Calculated properties

DFT (PBE) predicts that BaSbSe2I in Cmcm has a cell volume V (Z = 4) of 720.8 Å³. DFT (r2SCAN) gives CsKMgPb in P21/m a unit cell volume (Z = 2) of 354.6 Å³. HSE12s+SOC predicts that YPd2Zn3 in P6/mmm has a unit cell volume (6 atoms) of 104.0 Å³. MACE-MPA-0 (machine-learned potential) gives Na2AgSn in P63/mmc a cell volume V of 210.5 Å³ and a number of formula units Z of 2. r2SCAN+rVV10 predicts that SrTa4O11 in P6322 has a cell volume of 416.6 Å³ and a number of formula units Z of 2. r2SCAN+rVV10 gives orthorhombic GeSe a unit cell volume (8 atoms) of 189.2 Å³ and a volume per atom of 23.65 Å³. DFT (r2SCAN) gives Lu2Sn2O7 in Fd-3m a cell volume of 1096 Å³ and a number of atoms in the cell of 88. DFT (PBE) predicts that ordered Si0.5Sn0.25Ge0.25 in Cm has a unit-cell volume (24 atoms) of 598.9 Å³.